First-principles data

Crystal	Symmetry	Theory	States at the Fermi level per eV per atom of its element (Pd 4d)	States at the Fermi level per eV per atom of its element (Ag 4d)	States at the Fermi level per eV per atom of its element (Au 5d)
Pd7AgAu4	P-1	r2SCAN	1.20	0.11	0.25